Calculated properties

| formula | space group | system | method | defect formation energy at mid-gap [eV] |
|---|---|---|---|---|
| ordered CdTe₀.₈₇₅Se₀.₁₂₅ | F4̄3m | fluorine dopant on a selenium site (F_Se), in the growth that favours it most | r²SCAN+rVV10 with HSE06 band edges | 1.24 |
| Cd7ZnTe8 | F-43m | Te on Zn's site, in the growth that favours it most | r²SCAN+rVV10 with HSE06 band edges | 1.26 |